Simulation summary

Calculations on trigonal Se (space group P3121) with PET-OMat-S (machine-learned potential) yield a cell volume of 89.54 Å³ and a number of atoms in the cell of 3.
Calculations on Ti5VNiPd (space group Pmm2) with DFT (r2SCAN) yield a unit cell volume (8 atoms) of 120.0 Å³.
Calculations on Ca3MgO (space group Pm-3m) with OFR2 yield a unit cell volume (Z = 1) of 119.4 Å³ and a volume per atom of 23.88 Å³.
Calculations on AgCu2AsTe4 (space group I-42m) with DFT (PBEsol) yield a conventional cell volume of 436.6 Å³ and a number of atoms in the cell of 16.